Compound, Theory, Cell volume V (Z = 4) [Å³]
barite-type lead sulfate, SCAN, 314.9